DFT results

In5Zn (Cmmm); GGA-PBEsol; cell volume V (12 atoms): 285.2 Å³; volume per atom: 23.77 Å³
CsCl-type thallium bromide; r2SCAN+rVV10; volume of the unit cell: 61.46 Å³; number of atoms in the cell: 2
Ag2HgSnSe4 (I-4); optB86b-vdW; cell volume V (16 atoms): 452.5 Å³
D03 TaW3; r2SCAN+rVV10; unit cell volume: 258.9 Å³; number of formula units Z: 4
AlAs4In4Sb (R3m); r²SCAN; conventional cell volume (hexagonal axes): 859.5 Å³; number of atoms in the cell: 30
CdLi3Ni4Sc8 (I4/mmm); PET-OMat-S (machine-learned potential); cell volume (Z = 2): 601.6 Å³
Fe14GaTi (Cmmm); r²SCAN; conventional cell volume: 384.6 Å³; number of formula units Z: 2
Ga2NP (P3m1); MACE-MPA-0 (machine-learned potential); cell volume: 64.40 Å³; number of atoms in the cell: 4